Computed values

SrMg2InSi [I4mm]
functional: DFT-r2SCAN
energy above hull (E_hull): 6 meV per atom
cohesion energy: 2.84 eV atom⁻¹
D(E_F): 0.23 per eV per atom
unrenormalised electronic heat capacity coefficient: 2.75 mJ/(mol K²)
mass density: 3.69 g/cc